DFT results

formula & symmetry & theory & unit cell volume [Å³] & number of atoms in the cell \\
\hline
B$_{4}$PN$_{3}$ & P$\bar{4}$3m & PET-OMat-S (machine-learned potential) & 59.03 & 8 \\